At the DFT (r2SCAN) level, NiSi2 (Fm-3m) shows a conventional cell volume of 156.0 Å³ and a number of atoms in the cell of 12.
According to hybrid DFT (HSE06), V<sub>4</sub>AlMo<sub>3</sub> (Fmmm, No. 69) has a conventional cell volume of 451.9 Å³ and a number of atoms in the cell of 32.